| compound | space group | method | result |
|---|---|---|---|
| HfNbP | P-62m, no. 189 | r²SCAN | volume of the conventional unit cell (Z = 3) 150.3 Å³; volume per atom 16.70 Å³ |
| Pd2B | I4/mcm | PBE | volume of the conventional unit cell (Z = 4) 143.6 Å³ |